First-principles data

We ran r2SCAN on magnesium palladium arsenide (MgPd2As) (space group Pnma) and found that its magnetic moment is 0.00 μB/formula unit.